Simulation summary

| compound | space group | system | method | remark | result | experiment |
|---|---|---|---|---|---|---|
| orthorhombic Ca$_2$Sc$_2$O$_5$ (calcium scandium oxide) | Pbam | pressure: 6 GPa | PBEsol | - | atomic volume 12.2 A^3/atom | - |
| stannite Cu2CdGeSe4 | I-42m | - | HSE06 | - | calculated minimum direct band gap 0.874 eV | band gap 1.29 eV (α, stannite type) |
| Zn2AgMgBa | Imm2 | - | r2SCAN | - | reflectance trough wavelength 520 nm; reflectance at the dip 54 % | - |
| Ba3Sc4O9 | R-3m | Ba on Sc's site, site 6c at 0 0 0.16 | HSE06 | further charges may be stable | (0/1-) thermodynamic transition level above the valence band edge 1.11 eV; (0/1-) thermodynamic transition level below the conduction band edge 3.84 eV | - |
| Cr2V2O2(BO4)(PO4) | C2 | - | r2SCAN | - | magnetization M 0.00 μ_B/atom | - |
| tetragonal intermetallic LaRhCuSn$_2$ | P4/nmm | - | r2SCAN | - | (ρλ)_max (worst transport axis) 22.9 ×10⁻¹⁶ Ω m² | - |
| orthorhombic SrCa$_2$Te$_3$ (strontium calcium telluride) | Immm | La$_{\mathrm{Ca}}$, under the most favorable growth conditions for the defect | r2SCAN+rVV10 with HSE06 band edges | further charges may be stable | defect formation energy E^f for a mid-gap Fermi level -0.49 eV | - |
| trigonal Ra$_3$As$_2$S$_8$ | P$\bar{3}$m1 | - | r2SCAN+rVV10 | - | mean atoms-in-molecules (AIM) charge on Ra 1.58 e; mean atoms-in-molecules (AIM) charge on As 1.22 e; mean atoms-in-molecules (AIM) charge on S -0.90 e | - |